{"compound": "Cu₇Ag", "space_group": "Fm3̄m", "method": "HSE06", "volume [Å³ per atom]": 12.8}
{"compound": "Ba₁₁PbBi₈W₄O₃₆", "space_group": "P1", "method": "r²SCAN", "remark": "with spin-orbit coupling", "energy above competing phases [meV/atom]": 46}
{"compound": "Al₂Se₅", "space_group": "I4/m", "system": "+1% biaxial strain parallel to (001), zero out-of-plane strain", "method": "PBEsol", "energy relative to the unstrained cell [meV/atom]": 0.613, "mean in-plane stress, positive in tension [GPa]": 0.487}
{"compound": "ordered Hg₀.₅Zn₀.₅S", "space_group": "Cm", "system": "point defect N_S, Wyckoff 2a (0.93, 0, 0.32), at the chemical potential limit that most favors the defect", "method": "r2SCAN with HSE06 band edges", "formation energy with Fermi level at valence band top (charge +3) [eV]": 3.29, "formation energy with Fermi level at valence band top (charge +2) [eV]": 3.47, "formation energy with Fermi level at valence band top (charge -1) [eV]": 4.36}
{"compound": "Th2AsI2", "space_group": "P-3m1", "method": "r2SCAN+rVV10", "interband ε2 (3 eV)": 2.2, "interband ε2 (5 eV)": 11}
{"compound": "FeCrV₄O₁₂", "space_group": "C2", "system": "300 K", "method": "r2SCAN+U", "cubic forces at classical thermal displacements percent of harmonic": 15, "four phonon percent of heat carrying phonons scattering": 14, "tunnelling percent of conductivity": 12}
{"compound": "Tl₂YbP₂S₇", "space_group": "C2/m", "method": "r2SCAN+rVV10", "magnetic moment [μB per atom]": 0.00}
{"compound": "Ho2Te5", "space_group": "Cmcm", "method": "r2SCAN+rVV10", "unscreened plasma energy of free electrons [eV]": 5.68, "least unscreened plasma energy over polarisations [eV]": 0.14, "lowest plasmon [eV]": 2.31, "width of clear window above plasmon [eV]": 0.00, "sunlight absorbed by an opaque piece [%]": 45}
{"compound": "CrNiP", "space_group": "Pnma", "system": "copper dissolved at low concentration", "method": "r²SCAN", "remark": "it replaces Cr; with a chemical potential of -0.87 eV for the replaced atom", "heat of solution from its element [eV]": 0.12}
{"compound": "GaAl₅P₄As₂", "space_group": "Cm", "system": "biaxially strained by +1% in the (001) plane", "method": "PBEsol", "volume [Å³ per atom]": 21.4}
{"compound": "La₃Mg₂Zn", "space_group": "P4/mmm", "method": "r²SCAN", "quadrupole coupling size (Zn) [MHz]": 0.437, "highest NQR line (Zn) [MHz]": 0.131}
{"compound": "MgMnRh₂", "space_group": "Fm3̄m", "method": "HSE12", "remark": "not the ground state", "magnetic moment [μB per atom]": 1.18}